K3BAs2 (space group C2/c), holes in the valence band by HSE06 with spin–orbit coupling => (PF/τ)_max (300 K) 5.2 ×10¹⁰ W/(m K² s), (PF/τ)_max (600 K) 14 ×10¹⁰ W/(m K² s), (PF/τ)_max (900 K) 22 ×10¹⁰ W/(m K² s)
ScAuGa2 (space group P4/mmm) by r²SCAN => spectral position of the reflectivity minimum 650 nm, reflectance at the dip 57 %
Ti2VAuN (space group P4/mmm) by r2SCAN with spin–orbit coupling => V orbital magnetic moment (spin quantization axis along c) 0.006 μ_B, V orbital magnetic moment (spin quantization axis along a) -0.018 μ_B
C26H40O2 (space group P-1) by r2SCAN+rVV10 => second-order elastic constant C11 49.2 GPa, second-order elastic constant C12 12.3 GPa, second-order elastic constant C13 16.8 GPa, second-order elastic constant C22 15.1 GPa, second-order elastic constant C23 8.1 GPa, second-order elastic constant C33 16.5 GPa